Calculated properties

Task: estimate the r2SCAN result for Sr2Rh2Ir3B4 (C2/m).
Answer: cell volume (22 atoms) 317.0 Å³

Q: What does Stillinger-Weber (force field) give for triclinic Cd$_{4}$HgSeTe$_{4}$ (P1)?
A: The cell volume is 326.1 Å³ and the number of formula units Z is 1.

Task: estimate the r²SCAN+D4 result for orthorhombic LiCuWSe$_{4}$ (I222).
Answer: cell volume 360.2 Å³ and number of atoms in the cell 14

Q: What does r²SCAN+U give for monoclinic FeO(SO$_{4}$) (C2/c)?
A: The cell volume (Z = 4) is 326.5 Å³.

Q: What does PET-MAD-S 1.6 (machine-learned potential) give for trigonal Pb$_{2}$SiC (P3m1)?
A: The cell volume (Z = 2) is 171.6 Å³.

Task: estimate the r2SCAN result for Gd2MoO2 (I4/mmm).
Answer: cell volume 196.9 Å³ and number of formula units Z 2

Q: What does r2SCAN give for monoclinic Ba$_{4}$Sn$_{3}$O$_{10}$ (C2/c)?
A: The cell volume (Z = 4) is 1283 Å³ and the volume per atom is 18.87 Å³.

Task: estimate the r2SCAN result for NbRu3Ga2 (P4/mmm).
Answer: cell volume 85.86 Å³ and number of atoms in the cell 6

Q: What does r²SCAN+rVV10 give for trigonal HfMoS$_{2}$Te$_{2}$ (P-3m1) (remark: doubtful: it relaxed to a cell whose proportions differ from the given one's by over 8%)?
A: The cell volume (6 atoms) is 138.2 Å³.

Q: What does r²SCAN+D3(BJ) give for monoclinic In$_{3}$GaTeSeS$_{2}$ (Cm)?
A: The cell volume is 459.6 Å³ and the number of formula units Z is 2.

Task: estimate the PBE+D3(BJ) result for rhombohedral Sb$_{16}$Te$_{3}$ (R-3m).
Answer: cell volume (hexagonal axes) 1721 Å³ and number of formula units Z 3

Task: estimate the PET-OMat-S (machine-learned potential) result for tetragonal MnFe$_{2}$Pt$_{4}$Ni$_{5}$ (P4mm).
Answer: cell volume 153.3 Å³, number of formula units Z 1 and volume per atom 12.77 Å³

Q: What does r2SCAN give for monoclinic KPt$_{2}$ScO$_{6}$ (C2/m)?
A: The cell volume (Z = 2) is 319.4 Å³.

Task: estimate the r2SCAN result for tetragonal Sr$_{2}$RuH$_{5}$ (I4mm).
Answer: cell volume (16 atoms) 219.5 Å³ and volume per atom 13.72 Å³

Q: What does OFR2 give for tetragonal Sc$_{2}$Pt$_{8}$Bi (P4/mmm)?
A: The cell volume is 186.8 Å³ and the number of formula units Z is 1.

Q: What does r²SCAN+rVV10 give for triclinic NbWO$_{5}$(ClO$_{2}$) (P1)?
A: The cell volume (10 atoms) is 143.4 Å³.

Task: estimate the HSE06+D3 result for CAsF5N2OS2 (P21/c).
Answer: cell volume (48 atoms) 708.5 Å³

Task: estimate the r2SCAN result for hexagonal BaRh$_{3}$As$_{2}$ (P6/mmm).
Answer: cell volume (6 atoms) 111.1 Å³ and volume per atom 18.51 Å³

Task: estimate the r²SCAN+D4 result for orthorhombic HgIBr (Pmn2$_{1}$).
Answer: cell volume (Z = 2) 224.9 Å³

Q: What does PBEsol give for Cu2CdSiSe4 (I-4)?
A: The cell volume is 353.6 Å³, the number of atoms in the cell is 16 and the volume per atom is 22.10 Å³.

Q: What does TM give for monoclinic SrNi$_{2}$F$_{6}$ (C2/m)?
A: The cell volume is 248.7 Å³ and the number of formula units Z is 2.

Task: estimate the r²SCAN+rVV10 result for tetragonal RaTe$_{3}$ (P-42$_{1}$m).
Answer: cell volume 296.2 Å³ and number of formula units Z 2

Q: What does r2SCAN give for CaRuP (P4/nmm)?
A: The cell volume is 126.5 Å³, the number of formula units Z is 2 and the volume per atom is 21.08 Å³.

Q: What does r2SCAN give for Cu2HgSnSeS3 (Cm)?
A: The cell volume is 353.6 Å³ and the number of atoms in the cell is 16.